Calculations on Sr2PbV2O8 in R3m, No. 160 with DFT-r2SCAN yield a nearest-neighbour bond length d(V–O) of 1.69 angstrom, a nearest-neighbour bond length d(Pb–O) of 2.39 angstrom and a nearest-neighbour bond length d(Sr–O) of 2.43 angstrom.